Simulation summary

1. orthorhombic OsPa4Rh3 [Pmm2], 189Os Mössbauer parameters: r²SCAN osmium isomer shift δIS (rel. to Ir-189 source) -2.71 mm/s
2. rhombohedral Ca2O6OsPb [R3], 189Os Mössbauer parameters: r²SCAN osmium isomer shift δIS (rel. to Ir-189 source) -0.77 mm/s